| compound | symmetry | case | method | result |
|---|---|---|---|---|
| LiNaPo | P4/nmm, #129 | V_Po (q = 0), 24 atoms per supercell | DFT-PBEsol | calculated largest gap near EF 0.242 eV; calculated energy gap between occupied and unoccupied states 0.160 eV |
| AuPdCuMg | Pmmm, #47 | - | PET-OMAD-S (machine-learned potential) | K0 130 GPa |